First-principles data

Pt₅TlAs (P4/mmm) was studied in DFT-r2SCAN, where its shortest Pt–As distance equals 2.52 Å and its shortest Pt–Tl distance equals 2.85 Å.

ZrTiMn (Imma) was studied in DFT-r2SCAN, where its shortest Ti–Mn distance equals 2.68 Å and its shortest Zr–Mn distance equals 3.11 Å.

Within DFT-r2SCAN, V3Co5 (Cmmm) is found to have a shortest V–Co distance of 2.36 Å and a Co–Co nearest-neighbor distance of 2.43 Å.

Within r2SCAN+U, CaTiVO₅ (C2/c) is found to have a shortest V–O distance of 1.77 Å, a shortest Ti–O distance of 1.89 Å and a shortest Ca–O distance of 2.31 Å.

Within r2SCAN+U, MnAl₂TiO₆ (R3) is found to have a shortest Al–O distance of 1.85 Å, a shortest Ti–O distance of 1.92 Å and a shortest Mn–O distance of 2.06 Å.

Within DFT-r2SCAN, Sc₈CP₃Se₄ (R3̄m) is found to have a shortest Sc–C distance of 2.41 Å, a shortest Sc–P distance of 2.58 Å and a shortest Sc–Se distance of 2.74 Å.

Within DFT-r2SCAN, La₅Sn₃Se (P6₃/mcm) is found to have a shortest La–Se distance of 3.02 Å and a shortest La–Sn distance of 3.34 Å.

PbGaBrCl2 (P21/m) was studied in r2SCAN+rVV10, where its shortest Ga–Cl distance equals 2.71 Å, its shortest Pb–Cl distance equals 2.88 Å and its shortest Pb–Br distance equals 3.04 Å.